Calculated properties

AuGeNbO5 (P21/c, no. 14) / DFT (r2SCAN) / ρ: 8.04 g/cc / formation energy with respect to competing phases: 134 meV atom⁻¹ / cohesive energy E_c: 5.32 eV per atom
YAgTa2Te6 (P-1) / r²SCAN+rVV10 / ρ: 7.81 g/cc / formation energy with respect to competing phases: 50 meV atom⁻¹ / cohesive energy E_c: 4.56 eV per atom / total density of states (TDOS) at E_F: 0.34 per eV per atom
Au2Ga2SiO4 (Cm, no. 8), without spin polarization / DFT (r2SCAN) / ρ: 7.13 g/cc / cohesive energy E_c: 4.82 eV per atom
ZrW2N4 (Pnnm) / DFT (r2SCAN) / ρ: 10.70 g/cc / formation energy with respect to competing phases: -107 meV atom⁻¹ / cohesive energy E_c: 6.89 eV per atom / total density of states (TDOS) at E_F: 0.04 per eV per atom
Rh3V2O10 (P21/c) / r²SCAN+rVV10 / ρ: 4.99 g/cc / formation energy with respect to competing phases: 110 meV atom⁻¹ / cohesive energy E_c: 5.33 eV per atom / total density of states (TDOS) at E_F: 0.05 per eV per atom
K4CdO3 (Cc, no. 9) / DFT (r2SCAN) / ρ: 2.99 g/cc / formation energy with respect to competing phases: 39 meV atom⁻¹ / cohesive energy E_c: 2.86 eV per atom
NiIr2F8 (C2/m, no. 12) / r²SCAN+U / ρ: 7.66 g/cc
Ti5Ag3 (P4/mmm) / DFT-PBEsol / ρ: 7.055 g/cc / average distance from each atom to its closest neighbor: 2.815 angstrom / cell length a: 2.872 angstrom / lattice constant c: 16.06 angstrom / average of the 12 shortest interatomic distances from the Ag site: 2.882 angstrom
Cu2PdTe6 (P21/c, no. 14) / r²SCAN+rVV10 / ρ: 7.65 g/cc / formation energy with respect to competing phases: 24 meV atom⁻¹ / cohesive energy E_c: 3.18 eV per atom / total density of states (TDOS) at E_F: 0.47 per eV per atom
Zr2Ta2Pt4SiGe3 (Pm), 1 + 1 superlattice / DFT (r2SCAN) / ρ: 13.34 g/cc / average distance from each atom to its closest neighbor: 2.542 angstrom / cell length a: 6.550 angstrom / b: 3.936 angstrom / lattice constant c: 7.585 angstrom / interaxial angle β in the conventional cell: 90.08 deg
Zr2Ni3Ga5 (Cmc21) / DFT (r2SCAN) / ρ: 7.86 g/cc / formation energy with respect to competing phases: 19 meV atom⁻¹ / cohesive energy E_c: 4.53 eV per atom / total density of states (TDOS) at E_F: 0.36 per eV per atom
HfZr4N6 (Cmcm, no. 63) / DFT-PBEsol / ρ: 7.94 g/cc / formation energy with respect to competing phases: 34 meV atom⁻¹ / total density of states (TDOS) at E_F: 0.27 per eV per atom
ordered NiGe0.25Si0.75 (P21/m, no. 11) / DFT (r2SCAN) / ρ: 6.64 g/cc / formation energy with respect to competing phases: 23 meV atom⁻¹ / cohesive energy E_c: 4.97 eV per atom / total density of states (TDOS) at E_F: 0.26 per eV per atom
V2NiCu (P4/nmm) / DFT (r2SCAN) / ρ: 7.71 g/cc / formation energy with respect to competing phases: 60 meV atom⁻¹ / cohesive energy E_c: 4.55 eV per atom / total density of states (TDOS) at E_F: 0.82 per eV per atom
CsInO2 (R-3m, no. 166) / DFT (r2SCAN) / ρ: 6.836 g/cc / average distance from each atom to its closest neighbor: 2.443 angstrom / cell length a: 3.422 angstrom / lattice constant c: 20.11 angstrom / average of the 6 shortest interatomic distances from the Cs site: 3.003 angstrom
NaSbSe2 (R-3m, no. 166) / DFT (r2SCAN) / ρ: 4.86 g/cc / formation energy with respect to competing phases: 33 meV atom⁻¹ / cohesive energy E_c: 2.89 eV per atom; vs measured: NaSbSe2 (β, NaCl type, high-temperature modification, Fm-3m): density = 4.68 g/cm³ (directly measured, not X-ray density)
Mg(NH3)2Br2 (Pnma, no. 62) / r²SCAN+rVV10 / ρ: 2.64 g/cc
AlPO4·2H2O (P21/c, no. 14) / DFT (r2SCAN) / ρ: 2.52 g/cc; vs measured: density = 2.54 g/cm³ (metavariscite)
WIrGe3 (P-4c2) / r²SCAN+rVV10 / ρ: 12.15 g/cc / formation energy with respect to competing phases: 163 meV atom⁻¹ / cohesive energy E_c: 5.64 eV per atom / total density of states (TDOS) at E_F: 0.54 per eV per atom
CsAuMnTe2 (Cmme, no. 67) / hybrid DFT (HSE06) (remark: not the ground state) / ρ: 5.817 g/cc / average distance from each atom to its closest neighbor: 2.915 angstrom / cell length a: 6.923 angstrom / b: 15.31 angstrom / lattice constant c: 6.893 angstrom / average of the 4 shortest interatomic distances from the Mn site: 2.803 angstrom
Ti3ON (R3c) / r²SCAN+rVV10 / ρ: 5.22 g/cc / formation energy with respect to competing phases: 48 meV atom⁻¹ / cohesive energy E_c: 6.48 eV per atom / total density of states (TDOS) at E_F: 0.57 per eV per atom
Sr2MgTeO6 (C2/m, no. 12) / DFT (r2SCAN) / ρ: 5.67 g/cc / formation energy with respect to competing phases: -64 meV atom⁻¹ / cohesive energy E_c: 5.01 eV per atom
Li2CaTiO4 (I-42m, no. 121) / r²SCAN+rVV10 / ρ: 3.14 g/cc / formation energy with respect to competing phases: 35 meV atom⁻¹ / cohesive energy E_c: 5.69 eV per atom
VTa4MoC6 (P-3m1, no. 164) / DFT (r2SCAN) / ρ: 12.25 g/cc / average distance from each atom to its closest neighbor: 2.190 angstrom / cell length a: 3.118 angstrom / lattice constant c: 15.18 angstrom / average of the 6 shortest interatomic distances from the Mo site: 2.204 angstrom